We ran DFT-HSE06 on HgCl (space group Pna21, no. 33) and found that its theoretical minimum vertical gap between the valence and conduction bands is 3.57 eV.

When AlGeTe3 (space group C2/m, no. 12) is calculated with DFT-HSE06, the theoretical minimum vertical gap between the valence and conduction bands is 1.86 eV.

When Cr2SeBr3 (space group Cc) is calculated with r²SCAN+rVV10, the theoretical minimum vertical gap between the valence and conduction bands is 0.53 eV.

We ran DFT-r2SCAN on Na2AgP (space group Cmcm) and found that its theoretical minimum vertical gap between the valence and conduction bands is 1.03 eV.

We ran DFT-HSE06 on NaAlS2 (space group Pna21) and found that its theoretical minimum vertical gap between the valence and conduction bands is 4.93 eV, its theoretical density is 2.05 g/cm^3 and its E_hull (compound itself excluded from the hull) is 6 meV/atom.

When LiY2AsSe2 (space group P-3m1, no. 164) is calculated with DFT-HSE06, the theoretical minimum vertical gap between the valence and conduction bands is 2.22 eV, the theoretical density is 4.90 g/cm^3 and the E_hull (compound itself excluded from the hull) is 5 meV/atom.

When HgMnS2 (space group P-4m2) is calculated with DFT-HSE06, the theoretical minimum vertical gap between the valence and conduction bands is 2.00 eV.

When Sr2H2ICl (space group P4mm, no. 99) is calculated with DFT-HSE06, the theoretical minimum vertical gap between the valence and conduction bands is 4.99 eV.

When TlCuTe (space group Pnma) is calculated with DFT-HSE06, the theoretical minimum vertical gap between the valence and conduction bands is 1.29 eV.

We ran r²SCANh on Rb2TaNbO6 (space group R3m, no. 160) and found that its theoretical minimum vertical gap between the valence and conduction bands is 3.77 eV, its theoretical density is 6.71 g/cm^3 and its E_hull (compound itself excluded from the hull) is 33 meV/atom.

When HfGeO4 (space group I41/a) is calculated with DFT-HSE06, the theoretical minimum vertical gap between the valence and conduction bands is 6.40 eV.

We ran DFT-r2SCAN on La2W3O12 (space group C2/c, no. 15) and found that its theoretical minimum vertical gap between the valence and conduction bands is 4.36 eV.